First-principles data

At the r2SCAN level, Bi3NbO7 [#20] (remark: has imaginary modes) shows a maximum imaginary frequency in the phonon spectrum (given as negative) of -154 cm-1, a highest phonon frequency ω_max of 829 cm-1 and an ωLO,max at Γ of 829 cm-1. At the r²SCAN+rVV10 level, Bi2O2(C4O4) [C2/m] shows an average phonon frequency of the Bi atoms of 108 cm-1, an average phonon frequency of the C atoms of 904 cm-1 and an average phonon frequency of the O atoms of 440 cm-1. According to r2SCAN, amorphous SiO2/largely crystalline HfO2 with a layer of Tl oxide (remark: a learned potential made the glass) has a Vth shift of -1.111 V, a thickness gain of 2.678 Å and a relative energy per cation (crystalline oxide = 0) of -0.694 eV. At the r²SCAN+rVV10 level, AsIF3 [#7] shows a number of 2p electrons per fluorine atom in filled states of 5.5 and a centroid of the occupied F 2p PDOS (EF = 0) of -5.12 eV.